Simulation summary

r2SCAN+D3(BJ) gives ZrSn2S4Se2 (space group P3m1, #156) a unit cell volume (Z = 1) of 214.8 Å³.
r2SCAN+D3(BJ)-ATM predicts that Ta5Bi (space group Cmmm, #65) has a unit cell volume (12 atoms) of 225.1 Å³ and a volume per atom of 18.76 Å³.
PET-MAD-S 1.6 (machine-learned potential) predicts that pyrochlore Pb2Ta2O7 (space group Fd-3m, #227) has a volume of the unit cell (88 atoms) of 1233 Å³.
MACE-MPA-0 (machine-learned potential) predicts that lithiophilite (LiMnPO4) has a cell volume (28 atoms) of 317.4 Å³ and a volume per atom of 11.34 Å³.
PBEsol gives V6Cr2Mo3In (space group Immm, #71) a volume of the unit cell (24 atoms) of 329.3 Å³.
vdW-DF-cx gives CoCu2 (space group I4/mmm, #139) a unit-cell volume of 67.06 Å³ and a number of atoms in the cell of 6.
MACE-MPA-0 (machine-learned potential) gives ordered MgS0.875Se0.125 (space group P3m1, #156) a volume of the unit cell of 379.8 Å³, a number of atoms in the cell of 16 and a volume per atom of 23.73 Å³.
HSE06 gives ReCr5 (space group P-1, #2) a cell volume V of 70.78 Å³ and a number of formula units Z of 1.
PET-OMat-S (machine-learned potential) predicts that Cs2SnI6 double perovskite has a unit-cell volume (Z = 4) of 1755 Å³.
r2SCAN gives ordered Hg0.75Zn0.25S (space group Amm2, #38) a unit cell volume (16 atoms) of 389.7 Å³.
PBE gives Ta3Se4 (space group C2/m, #12) a cell volume V of 279.1 Å³ and a number of atoms in the cell of 14.
PET-OMAD-S+D3(BJ) (machine-learned potential) gives Sn3Ge3N8 (space group P-6, #174) a cell volume V of 191.6 Å³, a number of formula units Z of 1 and a volume per atom of 13.68 Å³.
PBEsol predicts that PtGe4S2Te3 (space group Cm) has a volume of the conventional unit cell of 435.9 Å³ and a number of formula units Z of 2.
r2SCAN+rVV10 predicts that Hg2SnBr2 (space group R-3m, #166) has a cell volume (hexagonal axes, 15 atoms) of 507.3 Å³ and a volume per atom of 33.82 Å³.
r2SCAN predicts that YScPd2Sb2 (space group Pm) has a unit cell volume of 539.5 Å³ and a number of formula units Z of 4.
r2SCAN gives Mn17S18 (space group R-3m, #166) a cell volume (hexagonal axes, Z = 3) of 1803 Å³.